DFT results

Be7NbO9F (C2, monoclinic)
functional: r2SCAN
net magnetic moment μ: 0.0 μB per atom